{"compound": "Si₇C", "space_group": "Pm", "system": "on the lattice of Ge7C", "method": "DFT (r2SCAN)", "density of electronic states g(E) within roughly 0.2 eV on either side of the Fermi level [states/eV per atom]": 0.045}
{"compound": "Ba₃SrCa₂Mo₂O₁₂", "space_group": "P4̄m2", "method": "hybrid DFT (HSE06)", "electronic dielectric constant": 4.16, "n": 2.04, "double refraction": 0.001, "sub-bandgap reflectance": 0.117, "electronic polarisability [Å³ per formula unit]": 35.7}
{"compound": "TaFe₂Pd₉", "space_group": "P4/mmm", "method": "DFT (r2SCAN)", "calculated band gap with SOC [eV]": 0.00}
{"compound": "LaRhCuZn", "space_group": "R3m", "method": "DFT (r2SCAN)", "remark": "metallic, and in good metals electrons carry most of the heat", "ratio of bulk to shear moduli (K/G)": 3.11, "P-wave velocity VP [km s⁻¹]": 3.88, "transverse sound velocity [km s⁻¹]": 1.84, "vm [km s⁻¹]": 2.07, "T_Debye [K]": 229, "minimum lattice contribution to the thermal conductivity [W/m·K]": 0.58}
{"compound": "Rb₃SmTm₂S₆", "space_group": "C2/m", "method": "r2SCAN+rVV10", "a-axis hole effective mass [m₀]": 0.64, "hole effective mass along [010] [m₀]": 0.64, "hole effective mass perpendicular to the ab plane [m₀]": 4.5}
{"compound": "lutetium niobate (LuNbO₄)", "space_group": "C2/m", "system": "electrons", "method": "r2SCAN + spin-orbit coupling", "Seebeck coefficient at 600 K and a carrier concentration of 1e+18 cm⁻³ [uV/K]": -633, "Seebeck coefficient at 600 K and a carrier concentration of 1e+19 cm⁻³ [uV/K]": -435, "Seebeck coefficient at 600 K and a carrier concentration of 1e+20 cm⁻³ [uV/K]": -242, "Seebeck coefficient at 600 K and a carrier concentration of 1e+21 cm⁻³ [uV/K]": -77}
{"compound": "Hf₃Ru₂Fe", "space_group": "P4/mmm", "method": "WC", "density of electronic states g(E) within roughly 0.2 eV on either side of the Fermi level [states/eV per atom]": 0.322, "spin polarization near the Fermi level [%]": 33.42, "largest local magnetic moment (spin contribution) [μB]": 0.412}
{"compound": "NaCa₂AsO", "space_group": "P4/mmm", "method": "DFT (r2SCAN)", "volume per atom [Å³ per atom]": 19.4}
{"compound": "Pd₂AgAu", "space_group": "P4/mmm", "method": "DFT (r2SCAN)", "volume-specific absorption cross-section σ_abs/V of a small sphere in H₂O (400–700 nm) [μm²/μm³]": 20, "volume-specific absorption cross-section σ_abs/V of a small sphere in H₂O (700–1350 nm) [μm²/μm³]": 5.4}
{"compound": "AgSeF6", "space_group": "P312", "method": "DFT (r2SCAN)", "K0 [GPa]": 31}
{"compound": "Sr₃HoRhO₆", "space_group": "R3̄c", "system": "at 600 K", "method": "DFT (r2SCAN)", "lattice thermal conductivity κL in the a direction [W/m·K]": 2.3, "lattice contribution to the b-axis thermal conductivity [W/m·K]": 2.3, "c-axis phonon thermal conductivity kph [W/m·K]": 3.9}
{"compound": "ZrCo₂P₂", "space_group": "I4/mmm", "method": "DFT (r2SCAN)", "11 component of the elastic stiffness tensor in Voigt notation [GPa]": 366, "12 component of the elastic stiffness tensor in Voigt notation [GPa]": 96.3, "13 component of the elastic stiffness tensor in Voigt notation [GPa]": 143, "33 component of the elastic stiffness tensor in Voigt notation [GPa]": 354, "44 component of the elastic stiffness tensor in Voigt notation [GPa]": 115, "66 component of the elastic stiffness tensor in Voigt notation [GPa]": 123}
{"compound": "MgAg2SnSe4", "space_group": "I-42m", "method": "hybrid DFT (HSE06)", "heat of formation [eV per atom]": -0.61}
{"compound": "MgIrZn", "space_group": "Imma", "method": "DFT (r2SCAN)", "elastic shear modulus [GPa]": 60.7, "E [GPa]": 159, "Poisson ratio": 0.31, "density [g cm⁻³]": 9.96, "hydrostatic bulk modulus [GPa]": 138}
{"compound": "Ti₂Ni₂Al", "space_group": "P4/mbm", "method": "DFT (r2SCAN)", "elastic shear modulus [GPa]": 76.3, "E [GPa]": 198, "Poisson ratio": 0.30, "density [g cm⁻³]": 5.79, "hydrostatic bulk modulus [GPa]": 163, "universal anisotropy index A^U": 0.09}
{"compound": "Mg", "space_group": "Im-3m", "method": "DFT (r2SCAN)", "phonon cutoff frequency [cm-1]": 263, "average phonon frequency ⟨ω⟩ [cm-1]": 175, "θD (from mean phonon frequency) [K]": 336, "widest gap in the phonon density of states [cm-1]": 0, "vibrational zero-point energy [meV atom⁻¹]": 32.6, "specific heat capacity at constant volume cV (T = 298 K) [J/g·K]": 0.961, "measured": "Mg (P63/mmc): Debye temperature 406 K"}
{"compound": "Zr₂CoNi", "space_group": "Amm2", "system": "-2% uniaxial strain along [001]", "method": "PET-OMAD-S (machine-learned potential)", "volume per atom [Å³ per atom]": 15.8}
{"compound": "Bi₂MgS₄", "space_group": "C2/m", "system": "holes", "method": "r2SCAN + spin-orbit coupling", "Seebeck coefficient at 600 K and a carrier concentration of 1e+18 cm⁻³ [uV/K]": 673, "Seebeck coefficient at 600 K and a carrier concentration of 1e+19 cm⁻³ [uV/K]": 475, "Seebeck coefficient at 600 K and a carrier concentration of 1e+20 cm⁻³ [uV/K]": 280, "Seebeck coefficient at 600 K and a carrier concentration of 1e+21 cm⁻³ [uV/K]": 110}
{"compound": "TbCuS₂", "space_group": "P2₁/c", "method": "DFT (r2SCAN)", "rms displacement of Tb along the a axis at 298 K [Å]": 0.084, "r.m.s. amplitude of vibration of terbium parallel to the b axis at 298 K [Å]": 0.077, "square root of the c-axis mean-square displacement (MSD) of Tb at 298 K [Å]": 0.083, "rms displacement of Cu along the a axis at 298 K [Å]": 0.107, "r.m.s. amplitude of vibration of copper parallel to the b axis at 298 K [Å]": 0.113, "square root of the c-axis mean-square displacement (MSD) of Cu at 298 K [Å]": 0.125}
{"compound": "YPdTe2", "space_group": "P-3m1", "method": "r2SCAN+rVV10", "calculated VBM–CBM gap [eV]": 0.00}
{"compound": "ScMgRh₂Ga₂", "space_group": "P3̄m1", "method": "DFT (r2SCAN)", "Sc 3d PDOS per atom integrated over occupied states": 1.9, "occupied Sc 3d band center relative to the Fermi level [eV]": -2.16, "Rh 4d PDOS per atom integrated over occupied states": 8.5, "occupied Rh 4d band center relative to the Fermi level [eV]": -2.68, "Ga 4s PDOS per atom integrated over occupied states": 1.3, "occupied Ga 4s band center relative to the Fermi level [eV]": -7.13}
{"compound": "sodium perrhenate (NaReO₄)", "space_group": "I4₁/a", "method": "DFT (r2SCAN)", "highest polar longitudinal optical phonon frequency [cm-1]": 968}
{"compound": "ScNiGa₂", "space_group": "Cmcm", "system": "(001) facet, 9.6 Å film", "method": "hybrid DFT (HSE06)", "density of electronic states g(E) within roughly 0.2 eV on either side of the Fermi level [states/eV per atom]": 0.444}
{"compound": "ordered Hf₁.₅Zr₀.₅CSe", "space_group": "P3m1", "method": "DFT (r2SCAN)", "DOS at the Fermi level [per eV per atom]": 0.16}
{"compound": "orthorhombic SrZrO₃(010) on a CaNb₂O₄(100) substrate", "method": "r2SCAN+rVV10 with HSE06 band edges", "VBM of SrZrO₃ relative to CaNb₂O₄ [eV]": -3.62, "CBM of SrZrO₃ relative to CaNb₂O₄ [eV]": -0.41}
{"compound": "SrCaFeO₄", "space_group": "I4mm", "method": "r2SCAN+U", "magnitude of e²qQ/h at the Ca site [MHz]": 1.70, "highest-frequency Ca NQR line [MHz]": 0.365, "principal component of the electric field gradient at the iron site [×10²¹ V/m²]": -0.91, "electric field gradient asymmetry η at the iron nucleus": 0.00}
{"compound": "ordered Ge₀.₅Si₀.₅S₂", "space_group": "I4̄", "system": "Al-for-Si substitution (Al_Si)", "method": "r2SCAN with HSE06 band edges", "remark": "further charges may be stable", "full width at half maximum of the emission band at 300 K for electron capture at charge 0 [eV]": 0.37}
{"compound": "Zr₁₂In₃Bi", "space_group": "Pmmm", "method": "DFT (r2SCAN)", "volume magnetization μ0M [T]": 0.078, "spin polarization ratio at the Fermi level [%]": 25}
{"compound": "MgSiN₂(010) contacted by W₅Si₃(101)", "method": "r2SCAN+rVV10 with HSE06 band edges", "remark": "this method failed a lab check: a barrier's change between two metals on one substrate", "n-type barrier height [eV]": 2.22, "p-type barrier height [eV]": 3.37}
{"compound": "CaV4O9", "space_group": "P4/n", "method": "r2SCAN+U shifted to the HSE06 gap", "static refractive index n(0)": 1.98, "electronic dielectric constant": 3.93, "n at 589 nm": 2.03, "long-wavelength Δn": 0.260, "birefringence at 589 nm": 0.272, "Abbe number": 33}
{"compound": "ordered LaAgSi₀.₅Sn₀.₅", "space_group": "P3m1", "system": "neutral N interstitial (Nᵢ), 24-atom cell", "method": "DFT-PBEsol", "largest atomic shift in the host crystal [Å]": 0.893}
{"compound": "ZnSnF₄", "space_group": "P1̄", "system": "holes", "method": "HSE06 + spin-orbit coupling", "Seebeck coefficient at 300 K and a carrier concentration of 1e+18 cm⁻³ [uV/K]": 619, "Seebeck coefficient at 300 K and a carrier concentration of 1e+19 cm⁻³ [uV/K]": 421, "Seebeck coefficient at 300 K and a carrier concentration of 1e+20 cm⁻³ [uV/K]": 226, "Seebeck coefficient at 300 K and a carrier concentration of 1e+21 cm⁻³ [uV/K]": 57}